When an As monovacancy (VAs) in Mg2Si2As3P (C2) (Wyckoff position 2a (0, 0.7, 0)) is calculated with DFT-HSE06, the transition level ε(3+/2+) measured from the VBM is 0.22 eV, the transition level ε(3+/2+) measured down from the CBM is 1.61 eV, the transition level ε(2+/+) measured from the VBM is 0.27 eV, the transition level ε(2+/+) measured down from the CBM is 1.57 eV, the transition level ε(+/0) measured from the VBM is 0.73 eV and the transition level ε(+/0) measured down from the CBM is 1.11 eV.